Simulation summary

At the r²SCAN level, BaGe$_7$P$_{12}$ [R$\bar{3}$, No. 148] shows an average static dielectric constant of 16.2, an average polar phonon energy of 15 meV and a ⟨ħω_ph⟩ of 30 meV.